cubic germanium (#206) | Tersoff (force field) | unit-cell volume 335.7 Å³ | number of atoms in the cell 16 | volume per atom 20.98 Å³
orthorhombic Br2Cl3Cs5 (#71) | PET-OMat-S (machine-learned potential) | unit cell volume 936.9 Å³ | number of formula units Z 2 | volume per atom 46.85 Å³